NiRhP (P4/nmm) | PBEsol+DMFT | linear specific heat coefficient γ 0.999 mJ/(mol K²)
Rh₂CsAs₂ (I4/mmm) | PBEsol+DMFT | linear specific heat coefficient γ 3.670 mJ/(mol K²)
Ta2CoAl3 (R-3m) | PBEsol+DMFT | linear specific heat coefficient γ 12.918 mJ/(mol K²)
TiMo2AlC2 (P63/mmc) | PBEsol+DMFT | linear specific heat coefficient γ 7.386 mJ/(mol K²)
D022 InPd₃ | PBEsol+DMFT | linear specific heat coefficient γ 2.928 mJ/(mol K²)
CoVSb (F4̄3m), P = 2.5 GPa | PBEsol+DMFT | linear specific heat coefficient γ 42.48 mJ/(mol K²)
In₂AgAuNi (P3m1) | PBEsol+DMFT | linear specific heat coefficient γ 6.970 mJ/(mol K²)
Pt₃PdCa₂ (R3̄m) | PBEsol+DMFT | linear specific heat coefficient γ 9.480 mJ/(mol K²)
Ni4AgSe8 (F-43m), +0.8% uniaxial strain along [111] | PBEsol+DMFT | linear specific heat coefficient γ 24.65 mJ/(mol K²)
3R-NbS2 (R3m) | PBEsol+DMFT | linear specific heat coefficient γ 7.476 mJ/(mol K²); vs lab value: NbS2 (phase not stated): Sommerfeld coefficient = 10.71 mJ/(mol K²)
CuAgCoTi (F4̄3m) | PBEsol+DMFT | linear specific heat coefficient γ 14.792 mJ/(mol K²)
Ni₂Y₂Te (P6̄m2), (112̄0) surface, 4.0 Å thin film | PBEsol+DMFT | linear specific heat coefficient γ 8.505 mJ/(mol K²)
Ni₇Ir (Fm3̄m), uniaxially strained by +1.5% along [001] | PBEsol+DMFT | linear specific heat coefficient γ 81.76 mJ/(mol K²)
Ru₂LaGeP (I4mm), (001) in-plane biaxial strain of +1% | PBEsol+DMFT | linear specific heat coefficient γ 4.875 mJ/(mol K²)
Bi₂TiHf₃As₂ (P6̄m2) | PBEsol+DMFT | linear specific heat coefficient γ 5.576 mJ/(mol K²)
Co₂Zr₂TiHfSi₄ (C222) | PBEsol+DMFT | linear specific heat coefficient γ 46.54 mJ/(mol K²)
Ru2AgCuNi2 (Pm) | PBEsol+DMFT | linear specific heat coefficient γ 41.832 mJ/(mol K²)
AgNi₄Sb (C2/m) | PBEsol+DMFT | linear specific heat coefficient γ 19.140 mJ/(mol K²)
CaCo5 (P6/mmm), +3.6% shear strain between [11-20] and [1-100] | PBEsol+DMFT | linear specific heat coefficient γ 117.12 mJ/(mol K²)
CoAgP (F4̄3m) | PBEsol+DMFT | linear specific heat coefficient γ 16.323 mJ/(mol K²)
LiMnN (Pmn21), on the lattice of LiFeN | PBEsol+DMFT | linear specific heat coefficient γ 19.155 mJ/(mol K²)
Al₂Co₂RhRuTi₂ (P4̄m2) | PBEsol+DMFT | linear specific heat coefficient γ 12.008 mJ/(mol K²)
CsCl-type RuSi (Pm3̄m) | PBEsol+DMFT | linear specific heat coefficient γ 0.630 mJ/(mol K²)
NbCrN (P4/nmm) | PBEsol+DMFT | linear specific heat coefficient γ 3.213 mJ/(mol K²)
V5Se2S2 (C2/m) | PBEsol+DMFT | linear specific heat coefficient γ 21.753 mJ/(mol K²)
NiFe₃Mn₄ (P4̄m2) | PBEsol+DMFT | linear specific heat coefficient γ 71.744 mJ/(mol K²)
MoZrP (P6̄2m) | PBEsol+DMFT | linear specific heat coefficient γ 2.856 mJ/(mol K²)
Al₃CuTi₂ (R3̄m), (112̄0) in-plane biaxial strain of +1.5% | PBEsol+DMFT | linear specific heat coefficient γ 18.774 mJ/(mol K²)
BiNi₂SbO₈ (Immm), fixed Fe₂BiSbO₈ cell | PBEsol+DMFT | linear specific heat coefficient γ 38.81 mJ/(mol K²)
Zn₂AuTi (Fm3̄m), (110) surface, 4.4 Å thin film | PBEsol+DMFT | linear specific heat coefficient γ 15.004 mJ/(mol K²)
CV₂ (P3̄m1), uniaxially strained by +1% along [0001] | PBEsol+DMFT | linear specific heat coefficient γ 3.066 mJ/(mol K²); vs lab value: unstrained VC0.5 (alloy, orthorhombic, Pbcn): Sommerfeld coefficient = 2.27 mJ/(mol K²)
GaCoRhTi (F4̄3m) | PBEsol+DMFT (remark: not the ground state) | linear specific heat coefficient γ 17.280 mJ/(mol K²)